We ran evGW0@r2SCAN on the (001) surface of Ba2SeTe (Pmmn) (9.6 Å film) and found that its theoretical minimum direct band gap is 3.735 eV. When Ga3AlBAs5 (No. 160) is calculated with HISS+SOC, the theoretical minimum direct band gap is 0.978 eV and the direction-averaged hole mass m_h (harmonic mean) is 0.182 mₑ. We ran TPSSh on ordered Cs0.5Na0.5NbO3 (No. 6) and found that its theoretical minimum direct band gap is 3.609 eV. We ran HSE12s on KAg2AsO4 (No. 23) and found that its theoretical minimum direct band gap is 3.111 eV. We ran HSE06@PBE on rutile MgF2 (No. 136) (ε_biax = -2% in the (001) plane) and found that its theoretical minimum direct band gap is 9.595 eV. Measurements on unstrained MgF2 (P42/mnm) find an optical gap of 11.8 eV (single crystal). We ran hybrid DFT (HSE06) on GaAl2NP2 (No. 44) and found that its theoretical minimum direct band gap is 1.463 eV. When ZnAl2GeN4 (No. 6) (fixed ZnAl2SnN4 cell) is calculated with hybrid DFT (HSE06), the theoretical minimum direct band gap is 2.440 eV. We ran DFT (r2SCAN) on Ca4Sb2S (No. 122) (+1% (001) biaxial strain, out-of-plane dimension fixed) and found that its theoretical minimum direct band gap is 1.545 eV.